Calculated properties

CaPdZnSn2 (space group I-4m2) was studied in r²SCAN, where its color coordinate L* equals 74, its CIELAB red-green coordinate a* equals -2, its CIE 1976 b* coordinate equals -8 and its C*ab equals 9.

As5GeLa6 (space group C2/m) was studied in r2SCAN+rVV10, where its color coordinate L* equals 62, its CIELAB red-green coordinate a* equals 2, its CIE 1976 b* coordinate equals 1 and its C*ab equals 2.

NiPt3 (space group Cmmm) was studied in r²SCAN, where its color coordinate L* equals 89, its CIELAB red-green coordinate a* equals 0.00, its CIE 1976 b* coordinate equals 4 and its C*ab equals 4.

Within r²SCAN, Al2DySi2 (space group P-3m1) is found to have a color coordinate L* of 73, a CIELAB red-green coordinate a* of 0.00, a CIE 1976 b* coordinate of -2 and a C*ab of 2.

La3Pd3Bi4 (space group I-43d) was studied in r2SCAN+rVV10, where its color coordinate L* equals 72, its CIELAB red-green coordinate a* equals 0.00, its CIE 1976 b* coordinate equals -1 and its C*ab equals 1.

TiFeCuSn (space group F-43m) was studied in r²SCAN, where its color coordinate L* equals 73, its CIELAB red-green coordinate a* equals -1, its CIE 1976 b* coordinate equals -2 and its C*ab equals 2.

Within r²SCAN, Dy5S7 (space group C2/m) is found to have a color coordinate L* of 46, a CIELAB red-green coordinate a* of 0.00, a CIE 1976 b* coordinate of -9 and a C*ab of 9.

Within r²SCAN, Al2Ta2Ti (space group P4/mbm) is found to have a color coordinate L* of 73, a CIELAB red-green coordinate a* of 1, a CIE 1976 b* coordinate of -1 and a C*ab of 1.

Within r²SCAN, CuLa2N (space group Cmcm) is found to have a color coordinate L* of 69, a CIELAB red-green coordinate a* of 0.00, a CIE 1976 b* coordinate of 1 and a C*ab of 2.

Cu3Ag2In8 (space group Cmmm) was studied in r²SCAN, where its color coordinate L* equals 93, its CIELAB red-green coordinate a* equals -1, its CIE 1976 b* coordinate equals 0.00 and its C*ab equals 1.

Ir2Mg2Si (space group C2/c) was studied in r²SCAN, where its color coordinate L* equals 72, its CIELAB red-green coordinate a* equals 0.00, its CIE 1976 b* coordinate equals -1 and its C*ab equals 1.

Within r²SCAN, AuInSr (space group P-62m) is found to have a color coordinate L* of 81, a CIELAB red-green coordinate a* of 3, a CIE 1976 b* coordinate of 7 and a C*ab of 8.

AgLa5Te4 (space group Immm) was studied in r2SCAN+rVV10, where its color coordinate L* equals 53, its CIELAB red-green coordinate a* equals 6, its CIE 1976 b* coordinate equals -4 and its C*ab equals 7.

spinel CuS4Ti2 was studied in r²SCAN, where its color coordinate L* equals 69, its CIELAB red-green coordinate a* equals -7, its CIE 1976 b* coordinate equals 8 and its C*ab equals 11.

CuPdSb2 (space group P-3m1) was studied in r²SCAN, where its color coordinate L* equals 90, its CIELAB red-green coordinate a* equals -1, its CIE 1976 b* coordinate equals 6 and its C*ab equals 6.

Within r²SCAN, LaPtZn3 (space group Cmcm) is found to have a color coordinate L* of 82, a CIELAB red-green coordinate a* of 0.00, a CIE 1976 b* coordinate of 8 and a C*ab of 8.